First-principles data

When rhombohedral Sr<sub>2</sub>BN<sub>2</sub>H (R-3m) (constrained to the Ba<sub>2</sub>BN<sub>2</sub>H lattice) is calculated with HLE17, the computed lowest direct bandgap is 3.981 eV. When tetragonal HfP<sub>4</sub>S<sub>12</sub> (I4<sub>1</sub>/a) is calculated with r2SCAN, the static dielectric constant is 8.1.